Computed values

- PbFePuO<sub>5</sub> (#15), 57Fe Mössbauer resonance: r²SCAN Fe isomer shift relative to α-Fe 0.30 mm/s, iron quadrupole splitting Δ 0.43 mm/s, EFG V<sub>zz</sub> (Fe) 2.53 ×10²¹ V/m², asymmetry parameter η of the Fe EFG tensor 0.26, Fe spin moment within the atomic sphere 3.63 μB
- FeTiTe (F-43m), 57Fe Mössbauer spectrum: r²SCAN Fe isomer shift relative to α-Fe 0.21 mm/s, iron quadrupole splitting Δ 0.00 mm/s